| Formula | Symmetry | Method | Heat capacity at 50 K and constant volume [J/(mol K)] | Heat capacity at 100 K and constant volume [J/(mol K)] | Heat capacity at 200 K and constant volume [J/(mol K)] | Heat capacity at 298 K and constant volume [J/(mol K)] | Heat capacity at 600 K and constant volume [J/(mol K)] | Heat capacity at 1000 K and constant volume [J/(mol K)] | expt. |
|---|---|---|---|---|---|---|---|---|---|
| SrTi(BO$_{3}$)$_{2}$ | #148 | DFT (r2SCAN) | 24 | 65 | 124 | 159 | 212 | 234 | - |
| ZrTeSe$_{4}$ | #10 | r2SCAN+rVV10 | 60.6 | 111.0 | 138.0 | 144.0 | 148.2 | 149.4 | - |
| SrPtIn | #62 | DFT (r2SCAN) | 40.2 | 62.7 | 71.4 | 73.2 | 74.4 | 74.7 | - |
| EuSbO$_{4}$ | #14 | DFT (r2SCAN) | 17.4 | 47.4 | 91.2 | 114.6 | 138.6 | 145.2 | - |
| Rh$_{3}$InSnSe$_{2}$ | #166 | DFT (r2SCAN) | 66.5 | 121.1 | 156.1 | 165.9 | 172.2 | 173.6 | - |
| Li$_{4}$SrN$_{2}$ | #141 | DFT (r2SCAN) | 15.4 | 47.6 | 104.3 | 133.7 | 162.4 | 170.1 | - |
| Ca2TeO5 | C2/c | DFT (r2SCAN) | 18.4 | 60.8 | 121.6 | 152.0 | 184.8 | 193.6 | - |
| antifluorite Na$_{2}$O | - | DFT (r2SCAN) | 8.7 | 31.8 | 57.6 | 66.0 | 72.6 | 74.1 | heat capacity = 69.1 J/(mol K) (298 K) |
| CaRu$_{2}$Ge$_{2}$ | #139 | DFT (r2SCAN) | 28.0 | 72.5 | 106.5 | 116.0 | 122.5 | 124.0 | - |
| FeSb$_{2}$F$_{8}$ | #2 | r2SCAN+U+rVV10 | 62 | 133 | 209 | 239 | 264 | 271 | - |
| Sr$_{3}$Fe$_{2}$O$_{5}$ | #71 | r2SCAN+U | 38 | 110 | 185 | 215 | 240 | 246 | - |
| Sr$_{3}$La(CN$_{2}$)$_{2}$F$_{5}$ | #8 | DFT (r2SCAN) | 61 | 159 | 258 | 296 | 338 | 357 | - |